First-principles data

According to rev-vdW-DF2, rhombohedral Sb2Te3 (R-3m) has a conventional cell volume (hexagonal axes, 15 atoms) of 490.2 Å³.

According to r²SCAN, MnCo₂Pd₄Pt (Fmm2, No. 42) has a volume of the conventional unit cell (Z = 4) of 455.1 Å³.

According to GGA-PBEsol, ScAu (R-3m) has a volume of the conventional unit cell (hexagonal axes, 6 atoms) of 113.5 Å³.

At the r²SCAN level, Li₄Pd₂PbGe (I4̄2d, No. 122) shows a unit cell volume of 489.0 Å³, a number of atoms in the cell of 32 and a volume per atom of 15.28 Å³.

At the HISS level, Mo₂As₂P (Cm, No. 8) shows a unit cell volume of 326.4 Å³ and a number of atoms in the cell of 20.

According to HSEsol, SrCa(O₂)₂ (P2₁/c, No. 14) has a cell volume (24 atoms) of 312.5 Å³.

At the HSE06+D3 level, zinc difluoride (ZnF₂) (P3̄m1, No. 164) shows a conventional cell volume of 36.72 Å³ and a number of atoms in the cell of 3.

According to PET-MAD-S 1.6 (machine-learned potential), Pt₆In₈Si (R3̄, No. 148) has a cell volume (hexagonal axes) of 878.8 Å³ and a number of atoms in the cell of 45.

At the HSE level, BeZnCd₄Te₆ (Cm, No. 8) shows a cell volume V (Z = 2) of 759.7 Å³.

According to r²SCAN, CsRb₃H₄Se₄ (P1, No. 1) has a unit cell volume (12 atoms) of 368.9 Å³.

At the HSE level, Zn₃CoN (P4/mmm, No. 123) (remark: doubtful) shows a unit cell volume of 63.60 Å³ and a number of formula units Z of 1.

At the GGA-PBEsol level, Na3Cl2Br (P-3m1) shows a conventional cell volume of 139.2 Å³ and a number of formula units Z of 1.